Calculated properties

r2SCAN gives Hf4VIr3 in #139 a cell volume V of 276.8 Å³, a number of atoms in the cell of 16 and a volume per atom of 17.30 Å³.
r2SCAN predicts that AgNbF7 in #1 has a cell volume V (Z = 1) of 123.3 Å³.
BEEF-vdW predicts that Ta2IrGe2 in #127 has a cell volume V of 163.4 Å³, a number of formula units Z of 2 and a volume per atom of 16.34 Å³.
PBEsol predicts that Cu4GaGe3 in #146 has a cell volume V (hexagonal axes) of 344.1 Å³ and a number of atoms in the cell of 24.
revPBE+D3 gives wurtzite GaN a cell volume V of 47.81 Å³, a number of formula units Z of 2 and a volume per atom of 11.95 Å³.
PBEsol gives Ti3Mo in #71 a cell volume V (8 atoms) of 128.5 Å³.
SevenNet-l3i5 (machine-learned potential) gives Nb4InC2Te in #187 a cell volume V of 131.7 Å³ and a number of formula units Z of 1.
r2SCAN+D3 predicts that AgVO2(IO3)2 in #56 has a cell volume V (Z = 16) of 2609 Å³.
BEEF-vdW gives Sr4CoCuAg2N2 in #139 a cell volume V (20 atoms) of 450.3 Å³.
r2SCAN+rVV10 predicts that K2BeSnTe4 in I-42m has a cell volume V (16 atoms) of 507.8 Å³.
PET-OMAD-S (machine-learned potential) predicts that Ga4AlSb5 in #119 has a cell volume V of 572.7 Å³ and a number of formula units Z of 2.
r2SCAN gives In2Al3N5 in #166 a cell volume V (hexagonal axes) of 299.5 Å³ and a number of formula units Z of 3.
r2SCAN predicts that GaAl2P3 in I-4m2 has a cell volume V (Z = 2) of 244.8 Å³ and a volume per atom of 20.40 Å³.
r2SCAN predicts that Ni31Si12 in P321 has a cell volume V (Z = 1) of 457.5 Å³ and a volume per atom of 10.64 Å³.
r2SCAN+U predicts that Ni2GaO2(BO3) ludwigite has a cell volume V (Z = 4) of 333.7 Å³ and a volume per atom of 9.270 Å³.
HSE06 predicts that ErMnO3 in Pnma has a cell volume V (Z = 4) of 221.4 Å³.
HSE06 gives BaPt2As in #122 a cell volume V (16 atoms) of 443.1 Å³.
r2SCAN gives CuAlO2 in #156 a cell volume V (Z = 1) of 43.95 Å³ and a volume per atom of 10.99 Å³.
LDA gives Ca2SbTaO6 in #87 a cell volume V of 263.1 Å³ and a number of formula units Z of 2.
optB88-vdW predicts that m-LaVO4 has a cell volume V (Z = 4) of 336.0 Å³.
r2SCAN gives Sc2AgAl2 in #12 a cell volume V (20 atoms) of 394.2 Å³.
r2SCAN gives PbBe3S3Se in #25 a cell volume V of 152.2 Å³ and a number of atoms in the cell of 8.
r2SCAN gives NbPt2Zn in #139 a cell volume V (8 atoms) of 122.9 Å³.
r2SCAN+rVV10 predicts that Cs2AgCrI6 in #164 has a cell volume V (10 atoms) of 388.6 Å³ and a volume per atom of 38.86 Å³.
AFQMC predicts that rocksalt CaO in #225 has a cell volume V (Z = 4) of 111.1 Å³ and a volume per atom of 13.89 Å³.
GFN1-xTB (tight binding) predicts that SiGe in #156 has a cell volume V of 184.8 Å³, a number of formula units Z of 4 and a volume per atom of 23.10 Å³.
MACE-MPA-0+D3(BJ) (machine-learned potential) gives Li2TaPO6 in P4/m a cell volume V (Z = 1) of 96.34 Å³.
PBE gives ZrNCl in #59 a cell volume V of 135.8 Å³, a number of formula units Z of 2 and a volume per atom of 22.64 Å³.
r2SCAN predicts that Ra4Sr2Al9 in #166 has a cell volume V (hexagonal axes, Z = 3) of 1353 Å³.
rigid-ion Morse (force field) predicts that Mg4ZrSnO8 in #10 has a cell volume V (14 atoms) of 159.5 Å³.
SCAN+rVV10 gives MgCdZnHgS4 in Pmm2 a cell volume V of 183.1 Å³ and a number of atoms in the cell of 8.
PET-MAD-S 1.6 (machine-learned potential) gives Cd5ZnTe6 in #12 a cell volume V of 681.9 Å³ and a number of formula units Z of 2.